Calculated properties

1. strontium gold germanide (Sr2AuGe2) in #12, Zn_i: DFT (r2SCAN) net cell magnetic moment change ΔM for one added Zn atom 0.00 μB